Computed values

orthorhombic Y$_{3}$Co$_{3}$Cu (space group Cmcm) | DFT (r2SCAN) | net magnetic moment μ: 0.00 Bohr magnetons per atom
hexagonal Sc$_{6}$PtAl$_{2}$ (space group P$\bar{6}$2m) | MACE-MPA-0 (machine-learned potential) | K$_{0}$: 64 GPa
MgCl2, sheet, -0.5% biaxial strain in its plane | DFT-LDA | directional harmonic mean hole mass ⟨1/m$_{h}$*⟩⁻¹: 0.827 mₑ | strain-induced change in total energy: 0.483 meV atom⁻¹ | mean in-plane 2D stress (positive = tensile): -0.275 N/m
hexagonal W$_{2}$MoSe$_{6}$ (space group P$\bar{6}$m2) | DFT (r2SCAN) | powder SHG coefficient: 9.29 pm/V | d$_{max}$ for E(2ω) ∥ E(ω): 13.5 pm/V | nonlinear optical Miller delta δ$_{M}$: 0.008 pm/V